Simulation summary

K3TaTe4 (I-43m) | HSE | theoretical lowest direct bandgap: 1.854 eV
rhombohedral RbLaO2(0001)/trigonal CaMg2As2(0001) interface | r2SCAN+rVV10 | interfacial work of separation: 0.18 J m⁻² | shortest nearest-neighbor distance across the interface: 3.61 Å | interface dipole: -0.73 eV
Ba2TiSnO6 (Fm-3m), Fe_Sn center | HSE (remark: further charges may be stable) | (0/-) charge transition level above the VBM: 0.75 eV | (0/-) charge transition level below the CBM: 3.73 eV | (-/2-) charge transition level above the VBM: 2.67 eV | (-/2-) charge transition level below the CBM: 1.81 eV
Rb2GeBr4 (I4/mmm) | r2SCAN + SOC | valence-band spin splitting: 0.00 meV | valence-band spin-splitting constant: 0.00 eV Å | spin splitting of the conduction band: 0.00 meV | coefficient α of the linear-in-k spin splitting in the conduction band: 0.00 eV Å
C7H13NO2S2 (P21) | r2SCAN+rVV10 | C11: 24.6 GPa | C12: 6.1 GPa | C13: 10.5 GPa | C22: 27.1 GPa | C23: 5.5 GPa | C33: 32.8 GPa
PdCu2Au2Zn2 (C2/m) | r²SCAN | CIELAB lightness L*: 84 | a* value: 3 | b* value: 12 | CIE 1976 a,b chroma: 13
NbPd (Pmma) | GGA-PBEsol | lowest zone-center optical phonon frequency (negative if imaginary): 74.71 cm-1
Mg5Ta4O15 (P1) | r²SCAN | shear modulus of elasticity: 93 GPa | Young's modulus (Y): 236 GPa
LaV2Si2C (P4/mmm) | LDA | formation energy per atom: -0.7 eV/atom
CoSc6Br10 (P-1) | r2SCAN+rVV10 | C45: 0.7 GPa | C46: -0.9 GPa | C56: -1.0 GPa
Bi2InSe4Cl (C2/m) | r2SCAN+rVV10 | hull distance: 3 meV/atom | cohesive energy E_c: 3.15 eV/atom | crystal density: 7.02 g/cm³ | formation energy with SOC: -0.595 eV/atom
(11-20) ordered Mg0.8Cd0.2Te surface (P3m1) | r2SCAN+rVV10 | surface energy γ: 0.4 J m⁻²
Ca4Ta2O9 (P-3c1) | r2SCAN shifted to the HSE06 gap | direct absorption edge (α = 1 μm⁻¹): 6.35 eV | theoretical optical absorption onset relative to E_g: 0.07 eV | direct absorption edge (α = 10 μm⁻¹): 6.54 eV | coefficient of direct absorption for 589 nm light: 0.00 per μm | ideal PCE at 0.5 μm absorber thickness (direct transitions only): 0.0 %
SrZnNiO3 (P4/mmm) | r2SCAN+U | average volume per atom: 14 A^3/atom
stannite CZTS, V_Cu center | HSE | (0/-) charge transition level above the VBM: 0.07 eV | (0/-) charge transition level below the CBM: 1.08 eV
SiN2 (Pa-3) | r²SCAN | mean Si on-site force constant: 475 N/m | mean N on-site force constant: 486 N/m
Sc6CrBi2 (P-62m) | r²SCAN (remark: metallic, and in good metals electrons carry most of the heat) | B/G: 1.49 | speed of sound (longitudinal): 4.62 km/s | S-wave velocity V_S: 2.75 km/s | Debye-averaged speed of sound: 3.05 km/s | Debye temperature: 315 K | minimum lattice thermal conductivity κ_min: 0.68 W m-1 K-1
TiSi2(010) [Cmcm]/tetragonal Zr3GeO8(001) stack | r2SCAN+rVV10 with HSE06 band edges (remark: this method failed a lab check: a barrier's change between two metals on one substrate) | Schottky barrier height for electrons: 0.91 eV | Schottky barrier height for holes: 4.80 eV
ZnBeTe2 (Pmn21), Te vacancy, site 2a at 0 0.86 0.23 | HSE (remark: further charges may be stable) | (2+/0) charge transition level above the VBM: 0.79 eV | (2+/0) charge transition level below the CBM: 1.84 eV | (0/2-) charge transition level above the VBM: 1.71 eV | (0/2-) charge transition level below the CBM: 0.92 eV
CaCoRuSiGe (P4mm), 1 + 1 superlattice | SCAN (remark: doubtful: it includes the strain energy of another functional's geometry) | formation energy per atom: -0.6 eV/atom
C12H12CuN8 (P-1) | r2SCAN+rVV10 | nearest-neighbour bond length d(C–H): 1.08 Å | N–N nearest-neighbor distance: 1.16 Å | nearest-neighbour bond length d(C–N): 1.33 Å | C–C nearest-neighbor distance: 1.38 Å | nearest-neighbour bond length d(Cu–N): 1.97 Å
CuGa3P2Se2 (P-4m2) | r²SCAN | nearest-neighbour bond length d(Ga–P): 2.36 Å | nearest-neighbour bond length d(Cu–Se): 2.39 Å
CdAlSbS (R3m) | MACE-MPA-0+D3(BJ) (machine-learned potential) | elastic modulus C44: 15.61 GPa | ν_VRH: 0.361 | aggregate compressional wave velocity V_P: 4.058 km/s | v_t (polycrystal): 1.894 km/s | Debye temperature from elastic wave velocities: 212.3 K
Ir2ZrIn (I4/mmm) | PBEsol + SOC | temperature coefficient of resistivity at 300 K: 0.35 % per K | electrical resistivity at 77 K: 1.8 micro-ohm cm | lowest 8 nm nanowire resistivity among the three axes at 300 K: 6.4 micro-ohm cm | current-weighted electron mean free path at 300 K: 16 nm | Drude relaxation time at 300 K: 20 fs | Wiedemann–Franz estimate of κ_e at T = 300 K: 76 W m-1 K-1